{"compound": "amorphous arsenic-tellurium-selenium (37 at.% As, 29 at.% Te and 34 at.% Se)", "method": "r2SCAN+rVV10", "remark": "a learned potential made the glass", "high-frequency dielectric constant": 11.5, "static dielectric constant (electronic + ionic)": 18.0}
{"compound": "amorphous Bi50Pb50 oxide", "method": "r2SCAN+rVV10", "remark": "a learned potential made the glass; the cells have voids", "high-frequency dielectric constant": 5.13, "static dielectric constant (electronic + ionic)": 23.0}
{"compound": "amorphous Zr50Ti33W17 oxide", "method": "r2SCAN+rVV10", "remark": "a learned potential made the glass", "high-frequency dielectric constant": 4.85, "static dielectric constant (electronic + ionic)": 23.9}
{"compound": "a-ITZO (Zn:In:Sn = 78:14:8)", "method": "r2SCAN+rVV10", "remark": "a learned potential made the glass", "high-frequency dielectric constant": 4.34, "static dielectric constant (electronic + ionic)": 13.4}
{"compound": "a-Al22.2Si8.1Ti6.7O63", "method": "r2SCAN+rVV10", "remark": "a learned potential made the glass", "high-frequency dielectric constant": 3.03, "static dielectric constant (electronic + ionic)": 9.35}
{"compound": "amorphous germanium-selenium (13 at.% Ge and 87 at.% Se)", "method": "r2SCAN+rVV10", "remark": "a learned potential made the glass", "high-frequency dielectric constant": 6.78, "static dielectric constant (electronic + ionic)": 8.36}
{"compound": "a-Al14.8Sn14.8In7.4O63", "method": "r2SCAN+rVV10", "remark": "a learned potential made the glass", "high-frequency dielectric constant": 3.73, "static dielectric constant (electronic + ionic)": 13.1}
{"compound": "amorphous Ta50La31Hf19 oxide", "method": "r2SCAN+rVV10", "remark": "a learned potential made the glass", "high-frequency dielectric constant": 4.21, "static dielectric constant (electronic + ionic)": 20.4}